Computed values

LiBa2AlSi2 (Ibam)
functional: r2SCAN with spin-orbit coupling
signed inversion gap at the r2SCAN level (positive if normal, negative if inverted): -0.24 eV